Calculated properties

Crystal & Symmetry & System & Functional & Remark & Result \\
\hline
NbSb6O12 & R-3, #148 & at the lattice parameters of NbBi6O12 & hybrid DFT (HSE06) & - & density of states within about 0.4 eV of the Fermi level 0.294 states/eV per atom \\
MgAg2TeSe4 & Imma, #74 & Cu dopant on a Mg site, substituted fraction x = 1/4 & hybrid DFT (HSE06) & - & density of states within about 0.4 eV of the Fermi level 0.182 states/eV per atom \\
W3MoCu2Al10 & P4/mmm, #123 & (001) biaxial strain, ε = -1% & TM & doubtful: the average over energy may be far from the value at the Fermi level itself, and can even change the other way & density of states within about 0.4 eV of the Fermi level 0.155 states/eV per atom \\
CrAu12In3 & P4/mmm, #123 & neutral In vacancy (site 1 of 2), cell size N_atoms = 32 & DFT (PBEsol) & - & density of states within about 0.4 eV of the Fermi level 0.380 states/eV per atom; spin polarisation near the Fermi level -0.84 %; largest spin moment on one atom 3.763 μB \\
ScBi & R-3m, #166 & at the lattice parameters of AmBi & DFT-LDA & - & density of states within about 0.4 eV of the Fermi level 0.279 states/eV per atom \\
NbTa2Ru3 & Cmmm, #65 & - & hybrid DFT (HSE06) & - & density of states within about 0.4 eV of the Fermi level 0.510 states/eV per atom; shear modulus (Hill average) 102.0 GPa; Young's modulus (Hill average) 268.7 GPa; highest zone-centre vibration of the computed cell 230.2 cm⁻¹; Poisson's ratio (Hill average) 0.317; longitudinal speed of sound in a polycrystal 5.353 km/s \\
ScHf2Zr4Ti & P4/mmm, #123 & Pb dopant on a Ti site, substituted fraction x = 1/4 & DFT (r2SCAN) & - & density of states within about 0.4 eV of the Fermi level 1.343 states/eV per atom \\
In2Cu5Ir5 & P2/m & 1 + 1 superlattice & DFT (PBEsol) & - & density of states within about 0.4 eV of the Fermi level 1.087 states/eV per atom \\
MgZn2-type Na2Ba & - & neutral Na vacancy (site 1 of 2), cell size N_atoms = 36 & SG4 & - & density of states within about 0.4 eV of the Fermi level 0.885 states/eV per atom \\
VCr2AlB4 & Pmmm & W substituting for Cr, 1 in 8 & DFT (r2SCAN) & - & density of states within about 0.4 eV of the Fermi level 0.355 states/eV per atom \\
W3P & C2, #5 & S dopant on a P site, substituted fraction x = 1/8 & DFT (PBEsol) & - & density of states within about 0.4 eV of the Fermi level 0.601 states/eV per atom \\
HgGeBiSb & I212121, #24 & superlattice, 1/1 stacking & DFT (PBEsol) & - & density of states within about 0.4 eV of the Fermi level 0.183 states/eV per atom \\
Ti4WAl2C3 & R3m, #160 & - & DFT (r2SCAN) & - & density of states within about 0.4 eV of the Fermi level 0.331 states/eV per atom \\
TaS2 & R-3m, #166 & Mg dopant on a Ta site, substituted fraction x = 1/8 & TM & doubtful & density of states within about 0.4 eV of the Fermi level 0.364 states/eV per atom \\
TiNbC & R3m, #160 & neutral interstitial Ti, cell size N_atoms = 24 & DFT (PBEsol) & - & density of states within about 0.4 eV of the Fermi level 0.623 states/eV per atom \\
BaSr2Ag3O6 & C2/m, #12 & - & r2SCAN-L & - & density of states within about 0.4 eV of the Fermi level 0.177 states/eV per atom \\
TaPdCu4 & F-43m, #216 & - & DFT-LDA & doubtful: the average over energy may be far from the value at the Fermi level itself, and can even change the other way & density of states within about 0.4 eV of the Fermi level 0.456 states/eV per atom \\
Ti2WCuAl8 & Amm2, #38 & Si dopant on an Al site (next to 6 Al, 2 Cu, 2 Ti and 2 W), substituted fraction x = 1/24 & hybrid DFT (HSE06) & - & density of states within about 0.4 eV of the Fermi level 0.343 states/eV per atom \\
Ba3Au8Sn3 & P-1 & Al substituting for Sn (5-fold site), 1 in 6 & DFT-LDA & - & density of states within about 0.4 eV of the Fermi level 0.412 states/eV per atom \\
NbW2Mo8 & C2/m, #12 & (001) biaxial strain, ε = +1.2% & DFT (PBEsol) & - & density of states within about 0.4 eV of the Fermi level 0.576 states/eV per atom; energy relative to the unstrained cell 5.499 meV/atom; mean in-plane stress, positive in tension 5.085 GPa \\
Rh2NiAl3 & P4/mmm, #123 & - & MS0 & - & density of states within about 0.4 eV of the Fermi level 0.357 states/eV per atom \\
Hf2CoIrNi2Si6 & R3m, #160 & superlattice, 1/1 stacking & DFT (PBEsol) & - & density of states within about 0.4 eV of the Fermi level 0.347 states/eV per atom \\
CdSe & P3121, #152 & - & DFT-LDA & - & density of states within about 0.4 eV of the Fermi level 0.068 states/eV per atom \\
CaAu2In & Fm-3m & Hg substituting for Au, 1 in 16 & optB88-vdW & - & density of states within about 0.4 eV of the Fermi level 0.372 states/eV per atom \\